DFT results

Task: estimate the DFT-PBE result for cubic Na2S.
Answer: volume of the conventional unit cell (Z = 4) 282.1 Å³

Task: estimate the DFT-PBEsol result for AlTaO4 (#12).
Answer: volume of the conventional unit cell 284.6 Å³, number of atoms in the cell 24 and volume per atom 11.86 Å³

Task: estimate the DFT-r2SCAN result for CaErO(BO3) (#62).
Answer: volume of the conventional unit cell (28 atoms) 350.3 Å³

Task: estimate the r2SCAN+U result for Pt2TiO4 (#141).
Answer: volume of the conventional unit cell 405.4 Å³ and number of formula units Z 4